First-principles data

Formula & Space group & Case & Method & Remark & Result \\
\hline
IO$_{5}$Ta & No. 28 & - & r²SCAN & - & mean atomic volume 14.4 A^3/atom \\
HfZrN$_{2}$ (hafnium zirconium nitride) & No. 123 & at p = 6 GPa & PBEsol & without LO-TO splitting & highest optical phonon frequency at Γ 546 1/cm \\
LaAl3Br12 & P3121 & - & r2SCAN+rVV10 & - & mean atomic volume 35.4 A^3/atom \\
CaSrZr$_{2}$O$_{6}$ (calcium strontium zirconium oxide) & No. 123 & - & PBEsol & - & calculated bandgap 3.28 eV \\
Sr2In & P63/mmc & - & r²SCAN & - & median-to-maximum ratio of the plasma frequencies along the three principal axes 0.66 \\
ScNi$_{2}$Si$_{2}$ (scandium nickel silicide) & No. 69 & - & PBEsol & - & Debye temperature from elastic constants 479.1 K \\
Laves phase Bi$_{2}$Rb & - & - & PBEsol with the coupling to phonons & - & linear specific heat coefficient 5.76 mJ/(mol K²) \\
C$_{2}$GeTi$_{3}$ & No. 194 & B dopant on a C site, 8.33% B doping & PBEsol & - & D(E) averaged from about 0.4 eV below to about 0.4 eV above E$_{F}$ 0.287 states/eV per atom \\
Cs$_{3}$NiO$_{4}$ (cesium nickel oxide) & No. 121 & - & r2SCAN+rVV10 & - & ρ 4.64 g cm⁻³; decomposition energy (negative if stable) 142 meV atom⁻¹; cohesive energy 3.49 eV per atom \\
F$_{2}$OTe & No. 4 & - & r2SCAN+rVV10 & - & ρ 4.92 g cm⁻³; decomposition energy (negative if stable) 41 meV atom⁻¹; cohesive energy 3.61 eV per atom \\
CaAu$_{4}$Zn$_{2}$ intermetallic & No. 139 & - & r²SCAN & - & ρ 12.46 g cm⁻³; decomposition energy (negative if stable) -4 meV atom⁻¹; cohesive energy 3.17 eV per atom; DOS at E$_{F}$ 0.29 per eV per atom \\
Li$_{2}$Ba$_{3}$CuAs$_{3}$ (lithium barium copper arsenide) & No. 187 & gap: HSE06, wavelength: 589, thickness: 500 & PBE with independent particles and HSE06's gap & - & high-frequency dielectric constant ε$_{∞}$ in the independent-particle approximation 10.07 \\